Calculations on Bi4In2S9 (P-3c1) with r²SCAN+rVV10 yield a number of electrons in occupied 3p states per S atom of 4.7 and a sulfur 3p band centre (filled states only, valence band top at zero) of -2.58 eV. Calculations on scheelite-type SrMoO4 (I41/a) with DFT (r2SCAN) yield a temperature coefficient of the valence band edge at 300 K (fixed lattice) of 0.58 meV/K, a zero-point renormalization of the valence band maximum at fixed lattice parameters of 306 meV and a fixed-lattice ΔE<sub>VBM</sub>(300 K) of 413 meV. With vdW-DF-cx, we obtain for HfSi<sub>2</sub>GeO<sub>8</sub> (Cmm2) (remark: doubtful: it includes the strain energy of another functional's geometry) a heat of formation of -2.68 eV/atom. With PET-OMat-S (machine-learned potential), we obtain for a Sb atom occupying a Hg lattice site (site 1 of 2) in ordered Mg<sub>0.2</sub>Hg<sub>0.4</sub>Zn<sub>0.4</sub>Te (R3m) (substituted fraction x = 1/8) an energy of substitution of 1.08 eV.